DFT results

crystal  symmetry  method  result
Ag(BF4)2  C2/m  r2SCAN+rVV10  mean Bader charge on silver atoms 1.38 e; mean Bader charge on boron atoms 2.52 e; mean Bader charge on fluorine atoms -0.80 e
TlReF6  C2/m  r2SCAN  mean Bader charge on thallium atoms 0.96 e; mean Bader charge on rhenium atoms 2.92 e; mean Bader charge on fluorine atoms -0.65 e
CuAl2Se3S  P1  r2SCAN  mean Bader charge on copper atoms 0.58 e; mean Bader charge on aluminum atoms 2.25 e; mean Bader charge on selenium atoms -1.22 e; mean Bader charge on sulfur atoms -1.40 e
Y8Ni2Ru  C2/m  r2SCAN  mean Bader charge on yttrium atoms 1.10 e; mean Bader charge on nickel atoms -2.67 e; mean Bader charge on ruthenium atoms -3.42 e
YAu2Zn2Ga  P-3m1  r2SCAN  mean Bader charge on yttrium atoms 1.76 e; mean Bader charge on gold atoms -1.18 e; mean Bader charge on zinc atoms 0.24 e; mean Bader charge on gallium atoms 0.12 e
YbNiB4  Pbam  r2SCAN  mean Bader charge on ytterbium atoms 1.56 e; mean Bader charge on nickel atoms 0.25 e; mean Bader charge on boron atoms -0.45 e
CaCr2O(PO4)2  Pnma  r2SCAN+U  mean Bader charge on calcium atoms 1.68 e; mean Bader charge on chromium atoms 1.94 e; mean Bader charge on phosphorus atoms 3.89 e; mean Bader charge on oxygen atoms -1.48 e
Sr4GaSn  C2/c  r2SCAN  mean Bader charge on strontium atoms 1.23 e; mean Bader charge on gallium atoms -2.29 e; mean Bader charge on tin atoms -2.63 e
Ni2Rh7  P-31m  r2SCAN  mean Bader charge on nickel atoms 0.25 e; mean Bader charge on rhodium atoms -0.07 e
Ba4PuS6  R-3c  r2SCAN+rVV10  mean Bader charge on barium atoms 1.48 e; mean Bader charge on plutonium atoms 1.90 e; mean Bader charge on sulfur atoms -1.30 e
Tl3WO7  Cmcm  r2SCAN  mean Bader charge on thallium atoms 1.51 e; mean Bader charge on tungsten atoms 3.15 e; mean Bader charge on oxygen atoms -1.10 e
LiTl2AgSe2  Ibam  r2SCAN+rVV10  mean Bader charge on lithium atoms 0.87 e; mean Bader charge on thallium atoms 0.50 e; mean Bader charge on silver atoms 0.20 e; mean Bader charge on selenium atoms -1.04 e